1. Ra2LuSbO6 [Fm-3m]: r²SCAN shifted to the HSE06 gap photon energy at which the direct absorption coefficient reaches 10 μm⁻¹ 6.10 eV, direct contribution to the absorption coefficient at 589 nm 0.00 per μm, maximum theoretical PV efficiency for a 0.5-micrometer-thick absorber (direct absorption only) 0.0 %
2. Au(O2)F4 [P-1]: r²SCAN+rVV10 shifted to the HSE06 gap photon energy at which the direct absorption coefficient reaches 10 μm⁻¹ 1.42 eV, maximum theoretical PV efficiency for a 0.5-micrometer-thick absorber (direct absorption only) 30.1 %
3. Rb4SnS4 [P-43n]: r²SCAN+rVV10 shifted to the HSE06 gap photon energy at which the direct absorption coefficient reaches 10 μm⁻¹ 4.15 eV, direct contribution to the absorption coefficient at 589 nm 0.00 per μm, maximum theoretical PV efficiency for a 0.5-micrometer-thick absorber (direct absorption only) 0.3 %
4. potassium hexahydridoplatinate [Fm-3m]: r²SCAN shifted to the HSE06 gap photon energy at which the direct absorption coefficient reaches 10 μm⁻¹ 5.31 eV, direct contribution to the absorption coefficient at 589 nm 0.00 per μm, maximum theoretical PV efficiency for a 0.5-micrometer-thick absorber (direct absorption only) 0.0 %
5. P2SeO7 [Pa-3]: r²SCAN shifted to the HSE06 gap photon energy at which the direct absorption coefficient reaches 10 μm⁻¹ 4.99 eV, direct contribution to the absorption coefficient at 589 nm 0.00 per μm, maximum theoretical PV efficiency for a 0.5-micrometer-thick absorber (direct absorption only) 0.0 %
6. In2SiF6 [Fm-3m]: r²SCAN shifted to the HSE06 gap photon energy at which the direct absorption coefficient reaches 10 μm⁻¹ 4.79 eV, direct contribution to the absorption coefficient at 589 nm 0.00 per μm, maximum theoretical PV efficiency for a 0.5-micrometer-thick absorber (direct absorption only) 0.0 %
7. Fr2KInCl6 [Fm-3m]: r²SCAN+rVV10 shifted to the HSE06 gap photon energy at which the direct absorption coefficient reaches 10 μm⁻¹ 5.98 eV, direct contribution to the absorption coefficient at 589 nm 0.00 per μm, maximum theoretical PV efficiency for a 0.5-micrometer-thick absorber (direct absorption only) 0.0 %
8. Rb4InU3O12 [I4/mmm]: r²SCAN+U shifted to the HSE06 gap photon energy at which the direct absorption coefficient reaches 10 μm⁻¹ 4.34 eV, direct contribution to the absorption coefficient at 589 nm 0.00 per μm, maximum theoretical PV efficiency for a 0.5-micrometer-thick absorber (direct absorption only) 0.1 %